{"compound": "Ba₂Ir₄GaGe₄", "space_group": "Cmcm", "method": "r2SCAN", "unit cell volume [Å³]": 903.3, "number of formula units Z": 4}
{"compound": "C₁₂H₄I₄Te₂S₄", "space_group": "P-1", "method": "r2SCAN+D3(BJ)-ATM", "cell volume V [Å³]": 521.1, "number of formula units Z": 1}
{"compound": "Co₂FeGa", "space_group": "Fm-3m", "method": "PET-OMat-S (machine-learned potential)", "unit cell volume (16 atoms) [Å³]": 187.2}
{"compound": "ZnTiMoO₆", "space_group": "Pbcn", "method": "r2SCANh", "unit cell volume (36 atoms) [Å³]": 381.6}
{"compound": "MnCoPd2Fe8", "space_group": "I4mm", "method": "MACE-MPA-0 (machine-learned potential)", "unit cell volume (24 atoms) [Å³]": 303.7}
{"compound": "Li4Cl3Br", "space_group": "R-3m", "method": "PBE", "cell volume (hexagonal axes) [Å³]": 434.0, "number of atoms in the cell": 24}
{"compound": "aluminum monotelluride", "space_group": "R3m", "method": "HSE06+D3", "unit cell volume (hexagonal axes) [Å³]": 351.8, "number of atoms in the cell": 12, "volume per atom [Å³]": 29.32}
{"compound": "Sb2O3", "space_group": "I213", "method": "PBE", "volume of the conventional unit cell (Z = 4) [Å³]": 828.8}
{"compound": "Y₃MnAl₃Si₂", "space_group": "P-62m", "method": "MACE-MPA-0 (machine-learned potential)", "remark": "not the ground state", "unit-cell volume (Z = 1) [Å³]": 173.1}
{"compound": "Mn₄SSeTe₂", "space_group": "R3m", "method": "r2SCAN", "cell volume V (hexagonal axes) [Å³]": 673.5, "number of formula units Z": 3}
{"compound": "Fe₃InSnPb", "space_group": "Amm2", "method": "HSE06", "unit cell volume (12 atoms) [Å³]": 241.7}
{"compound": "HfSiSe", "space_group": "P4/nmm", "method": "r2SCAN", "unit cell volume [Å³]": 110.6, "number of atoms in the cell": 6, "volume per atom [Å³]": 18.43}
{"compound": "VMoSi₂Ge₂", "space_group": "Cm", "method": "HSE12", "unit cell volume (Z = 2) [Å³]": 163.1}
{"compound": "LiBaAgS₂", "space_group": "P3m1", "method": "r2SCAN+rVV10", "volume of the conventional unit cell (5 atoms) [Å³]": 115.5, "volume per atom [Å³]": 23.11}
{"compound": "Sr₂ZnO₃", "space_group": "C2/c", "method": "r2SCAN", "unit cell volume (48 atoms) [Å³]": 723.7}
{"compound": "Bi₂Sn₃Sb₆", "space_group": "R3m", "method": "r2SCAN", "volume of the unit cell (hexagonal axes) [Å³]": 1023, "number of formula units Z": 3}